First-principles data

At the r²SCAN+rVV10 level, the cesium yttrium copper bromide Cs2YCuBr6 (Fm-3m) shows an average volume per atom of 32 Å³ per atom.
At the r²SCAN+rVV10 level, RbEuSiS4 (P2_12_12_1) shows a density of electronic states at ε_F of 0.20 per eV per atom.